We ran r²SCAN on MnPtRhO6 [P-31c] and found that its D(EF) is 0.36 per eV per atom.